First-principles data

Crystal  Space group  Functional  Result
PbBiF$_{5}$  C2/c, monoclinic  r2SCAN  unit cell volume 588.5 Å³; number of formula units Z 4
Pb3MgSnSe5  R3m  r2SCAN  unit cell volume (hexagonal axes, Z = 3) 818.5 Å³
SnSi$_{2}$S$_{6}$  C2, monoclinic  PBEsol  unit cell volume 412.3 Å³; number of formula units Z 2; volume per atom 22.91 Å³
Zr$_{2}$Pt$_{2}$Si$_{3}$Ge  Pmm2, orthorhombic  LDA  unit cell volume (8 atoms) 129.3 Å³